Simulation summary

HgI₂ (mercuric iodide), isolated sheet / HISS / electron affinity χ: 4.15 eV